{"compound": "Gd3Cu3Sb4", "space_group": "I-43d", "method": "DFT (r2SCAN)", "isochoric heat capacity (50 K) [J/(mol K)]": 105, "isochoric heat capacity (100 K) [J/(mol K)]": 191, "isochoric heat capacity (200 K) [J/(mol K)]": 232, "isochoric heat capacity (298 K) [J/(mol K)]": 242, "isochoric heat capacity (600 K) [J/(mol K)]": 247, "isochoric heat capacity (1000 K) [J/(mol K)]": 249}
{"compound": "MoNiAg2Al6", "space_group": "Amm2", "method": "PBEsol+DMFT", "electronic heat capacity coefficient γ [mJ/(mol K²)]": 6.59}
{"compound": "MnNi4Al", "space_group": "C2/m", "method": "DFT (r2SCAN)", "energy above hull [meV/atom]": 88, "cohesive energy [eV/atom]": 4.53, "states at Fermi level [per eV per atom]": 0.58, "unenhanced Sommerfeld coefficient [mJ/(mol K²)]": 8.22, "density [g/cm³]": 7.74}
{"compound": "Rb2SrP2O6", "space_group": "C2/m", "method": "DFT (r2SCAN)", "vibrational entropy (50 K) [J/(mol K)]": 34, "vibrational entropy (100 K) [J/(mol K)]": 99, "vibrational entropy (200 K) [J/(mol K)]": 201, "vibrational entropy (298 K) [J/(mol K)]": 277, "vibrational entropy (600 K) [J/(mol K)]": 436, "vibrational entropy (1000 K) [J/(mol K)]": 566}
{"compound": "Ca2CuAu3Sn4", "space_group": "P-4m2", "method": "DFT (r2SCAN)", "energy above hull [meV/atom]": 65, "cohesive energy [eV/atom]": 3.59, "states at Fermi level [per eV per atom]": 0.35, "unenhanced Sommerfeld coefficient [mJ/(mol K²)]": 8.4, "density [g/cm³]": 8.55, "formation energy with spin-orbit coupling [eV/atom]": -0.460}
{"compound": "MoRhIr2", "space_group": "Amm2", "method": "DFT (r2SCAN)", "energy above hull [meV/atom]": 0.0, "cohesive energy [eV/atom]": 6.67, "states at Fermi level [per eV per atom]": 0.63, "unenhanced Sommerfeld coefficient [mJ/(mol K²)]": 5.92, "density [g/cm³]": 16.99, "formation energy with spin-orbit coupling [eV/atom]": -0.335}
{"compound": "EuIrSi3", "space_group": "I4mm", "method": "DFT (r2SCAN)", "heat capacity at constant pressure at 300 K [J/(mol K)]": 116.0, "specific heat at 300 K [J/(g K)]": 0.271, "electrons part of heat capacity [J/(mol K)]": 2.0}
{"compound": "BaPdZnSb2", "space_group": "P4/nmm", "method": "r2SCAN+rVV10", "energy above hull [meV/atom]": 14, "cohesive energy [eV/atom]": 3.56, "states at Fermi level [per eV per atom]": 0.27, "unenhanced Sommerfeld coefficient [mJ/(mol K²)]": 3.15, "density [g/cm³]": 7.38, "formation energy with spin-orbit coupling [eV/atom]": -0.774}
{"compound": "KLiSe", "space_group": "P4/nmm", "method": "PET-OMAD-S (machine-learned potential)", "entropy at 298.15 K [J/(mol K)]": 103.71}
{"compound": "ErCoC", "space_group": "P42/mmc", "method": "PBEsol+DMFT", "electronic heat capacity coefficient γ [mJ/(mol K²)]": 16.065}
{"compound": "niobium monoxide (NbO)", "space_group": "Pm-3m", "system": "10 GPa", "method": "PBEsol+DMFT", "electronic heat capacity coefficient γ [mJ/(mol K²)]": 2.478, "expt.": "NbO (ordered defect NaCl, Pm-3m) at ambient pressure: Sommerfeld coefficient = 2.48 mJ/(mol K²)"}
{"compound": "Ca2NbMoO6", "space_group": "P21/c", "method": "r2SCAN+U", "isochoric heat capacity (50 K) [J/(mol K)]": 23, "isochoric heat capacity (100 K) [J/(mol K)]": 79, "isochoric heat capacity (200 K) [J/(mol K)]": 158, "isochoric heat capacity (298 K) [J/(mol K)]": 196, "isochoric heat capacity (600 K) [J/(mol K)]": 233, "isochoric heat capacity (1000 K) [J/(mol K)]": 243}
{"compound": "Ba2Pd2Cu", "space_group": "Immm", "method": "DFT (r2SCAN)", "energy above hull [meV/atom]": 51, "cohesive energy [eV/atom]": 3.65, "states at Fermi level [per eV per atom]": 0.38, "unenhanced Sommerfeld coefficient [mJ/(mol K²)]": 4.50, "density [g/cm³]": 7.17}
{"compound": "Ta2VSi2", "space_group": "P4/mbm", "method": "DFT (r2SCAN)", "energy above hull [meV/atom]": 67, "cohesive energy [eV/atom]": 6.58, "states at Fermi level [per eV per atom]": 0.41, "unenhanced Sommerfeld coefficient [mJ/(mol K²)]": 4.90, "density [g/cm³]": 10.5, "formation energy with spin-orbit coupling [eV/atom]": -0.592}
{"compound": "Fe2AsTe3", "space_group": "Pm", "method": "DFT (r2SCAN)", "energy above hull [meV/atom]": 67, "cohesive energy [eV/atom]": 3.20, "states at Fermi level [per eV per atom]": 0.18, "unenhanced Sommerfeld coefficient [mJ/(mol K²)]": 2.52, "density [g/cm³]": 7.76, "formation energy with spin-orbit coupling [eV/atom]": -0.030}
{"compound": "Ti3Nb3Sn2", "space_group": "R32", "method": "r2SCAN, quasi-harmonic to first order, at constant pressure, with the electrons' part, if any", "heat capacity at constant pressure at 300 K by r2SCAN [J/(mol K)]": 198.4}